Computed values

| Crystal | Symmetry | Functional | Remark | Result | lab value |
|---|---|---|---|---|---|
| C10H12Cl2O4 | P2_1/c, monoclinic | r2SCAN+rVV10 | - | energy above hull (E_hull) 247 meV per atom; cohesion energy 4.61 eV atom⁻¹; ρ_calc 1.59 g/cm3 | - |
| Cs3Ce3ThTe8 | R-3m, rhombohedral | r2SCAN+rVV10 | - | energy above hull (E_hull) 10 meV per atom; cohesion energy 4.40 eV atom⁻¹; ρ_calc 5.17 g/cm3; formation energy per atom including spin-orbit coupling -1.612 eV atom⁻¹ | - |
| monazite-type bismuth phosphate | - | r2SCAN meta-GGA | - | energy above hull (E_hull) 0.0 meV per atom; cohesion energy 4.93 eV atom⁻¹; ρ_calc 6.80 g/cm3; formation energy per atom including spin-orbit coupling -1.992 eV atom⁻¹ | formation enthalpy -1173 kJ/mol (monoclinic); BiPO4 (P21/m): density 6.323 g/cm³ |
| LiBaAcO3 | Cmcm | r2SCAN meta-GGA | - | energy above hull (E_hull) 66 meV per atom; cohesion energy 5.46 eV atom⁻¹; ρ_calc 6.63 g/cm3; formation energy per atom including spin-orbit coupling -2.849 eV atom⁻¹ | - |
| NaGaCr2O8 | C2/m, monoclinic | r2SCAN meta-GGA | - | energy above hull (E_hull) 0.0 meV per atom; cohesion energy 4.73 eV atom⁻¹; ρ_calc 3.43 g/cm3 | - |
| C4H8ClF2NO2 | P2_1/c, monoclinic | r2SCAN+rVV10 | - | energy above hull (E_hull) 147 meV per atom; cohesion energy 4.28 eV atom⁻¹; ρ_calc 1.81 g/cm3 | - |
| Ca2CoSbO6 | P2_1/m, monoclinic | r2SCAN+U | - | energy above hull (E_hull) 41 meV per atom; ρ_calc 5.11 g/cm3; formation energy per atom including spin-orbit coupling -2.292 eV atom⁻¹ | - |
| C9H12O8Zn | P-1, triclinic | r2SCAN+rVV10 | - | energy above hull (E_hull) 140 meV per atom; cohesion energy 4.75 eV atom⁻¹; ρ_calc 1.92 g/cm3 | - |
| Rb2MnSiTe4 | I-42m, tetragonal | r2SCAN+rVV10 | - | energy above hull (E_hull) 2 meV per atom; cohesion energy 3.25 eV atom⁻¹; ρ_calc 4.69 g/cm3; formation energy per atom including spin-orbit coupling -0.753 eV atom⁻¹ | - |
| molybdenum tetrafluoride (MoF4) | Fmmm, orthorhombic | r2SCAN+U+rVV10 | - | energy above hull (E_hull) 42 meV per atom; ρ_calc 4.56 g/cm3 | - |
| Ba3Sn4 | P4_2/mnm, tetragonal | r2SCAN meta-GGA | - | energy above hull (E_hull) 7 meV per atom; cohesion energy 3.51 eV atom⁻¹; ρ_calc 5.56 g/cm3; formation energy per atom including spin-orbit coupling -0.777 eV atom⁻¹ | - |
| Na3TbMo2O6 | C2/m, monoclinic | r2SCAN+U | 4f levels left out | energy above hull (E_hull) 15 meV per atom; ρ_calc 5.75 g/cm3; total magnetization excluding 4f moments 0.00 μB per formula unit | - |